Computed values

Task: estimate the DFT (PBEsol) result for tetragonal CaRhCoP2 (calcium rhodium cobalt phosphide) (#119) (-0.75% biaxial strain in the (100) plane).
Answer: mean atomic volume 14.3 Å3/atom

Task: estimate the r2SCAN meta-GGA result for tetragonal GaCa2O3Br (#129) (at 9 GPa).
Answer: mean atomic volume 13.8 Å3/atom

Q: What does r2SCAN+rVV10 give for tetragonal CdCsBrCl2 (#123)?
A: The conduction-band effective mass is 0.25 m_0.

Task: estimate the r2SCAN meta-GGA result for orthorhombic Sc2Ag intermetallic (#63).
Answer: mass per unit volume 5.09 g/cm3

Task: estimate the r2SCAN+rVV10 result for trigonal CsRb3Au6S5 (cesium rubidium gold sulfide) (#157).
Answer: conduction-band effective mass 0.62 m_0

Task: estimate the PET-OMat-S (machine-learned potential) result for zinc-blende CdTe (F-43m) (+3% shear strain between [001] and [110]).
Answer: strain energy 1.835 meV/atom and τ 0.556 GPa

Task: estimate the r2SCAN+rVV10 result for rhombohedral Ag2PbSnCl6 (silver lead tin chloride) (#146).
Answer: E_form -1.03 eV/atom

Task: estimate the r2SCAN+rVV10 result for tetragonal InAgGeSe4 (#82).
Answer: vibrational free energy F_vib at T = 50 K 25 meV/atom, vibrational free energy F_vib at T = 100 K 19 meV/atom, vibrational free energy F_vib at T = 200 K -6 meV/atom, vibrational free energy F_vib at T = 298 K -43 meV/atom, vibrational free energy F_vib at T = 600 K -197 meV/atom and vibrational free energy F_vib at T = 1000 K -462 meV/atom